DFT results

formula & space group & case & theory & remark & result \\
\hline
Ba2NiFe10Sn2O22 & P-3m1 & - & r2SCAN+U & - & vibrational free energy F_vib at T = 50 K 65 meV per atom; vibrational free energy F_vib at T = 100 K 63 meV per atom; vibrational free energy F_vib at T = 200 K 55 meV per atom; vibrational free energy F_vib at T = 298 K 39 meV per atom; vibrational free energy F_vib at T = 600 K -47 meV per atom; vibrational free energy F_vib at T = 1000 K -216 meV per atom \\
KInP2S7 & No. 5 & - & HSE06 hybrid DFT & - & calculated direct band gap 3.21 eV; calculated band-gap energy (incl. SOC) 3.16 eV \\
La6CoIr2Pt & No. 146 & - & r2SCAN meta-GGA & - & formation energy per atom -0.59 eV atom⁻¹ \\
ScPd2Si & No. 62 & - & r2SCAN meta-GGA & - & CIE L* 76; CIE a* 2; CIE b* 5; CIELAB chroma 5 \\
La6CrGe2S14 & P1 & - & HSE06 hybrid DFT & - & calculated direct band gap 1.90 eV \\
WIr5Al4 & No. 123 & - & DFT (PBEsol) & without LO-TO splitting & highest phonon wavenumber at q = 0 (without LO–TO splitting) 444 cm-1 \\
Ir3Zn5 & No. 65 & - & r2SCAN meta-GGA & - & Ir 5d PDOS at EF (states/eV/Ir atom) 0.59; Zn 3d PDOS at EF (states/eV/Zn atom) 0.014 \\
C10H15NO3 & No. 4 & - & r2SCAN+rVV10 & - & hole effective mass along the a axis 3.5 mₑ; b-axis hole effective mass 26 mₑ \\
1L-WS2/1L-SnSe2 & - & - & HSE06 with r2SCAN's spin-orbit shift & - & calculated energy gap of SnSe2 1.45 eV; calculated energy gap of WS2 2.04 eV \\
Y2AlF9 & P-3m1 & electrons & HSE06 with spin–orbit coupling & - & Seebeck coefficient (1e+18 cm⁻³ doping, 900 K) -581 μV/K; Seebeck coefficient (1e+19 cm⁻³ doping, 900 K) -384 μV/K; Seebeck coefficient (1e+20 cm⁻³ doping, 900 K) -196 μV/K \\
Ta2NbRh & No. 131 & - & r2SCAN meta-GGA & - & B0 230 GPa \\
Cr(100)/single-layer PtTe2 contact & - & - & r2SCAN+rVV10 with HSE06 band edges & the sheet didn't stay whole; this method failed a lab check: a barrier's change between two contacts, against spectra & Schottky barrier Φn 1.121 eV; Schottky barrier Φp -0.47 eV \\